Formula & Space group & Method & Dimensionless Fröhlich parameter α (electrons) & Fröhlich polaron binding energy for electrons [meV] & Fröhlich hole–LO-phonon coupling constant α & Hole Fröhlich polaron binding energy E$_{pol}$ [meV] & Hole large-polaron effective mass [m0] \\
\hline
Mg3Nb6O11 & P-3m1 & r2SCAN & 1.10 & 84.6 & 1.38 & 106.4 & 2.475 \\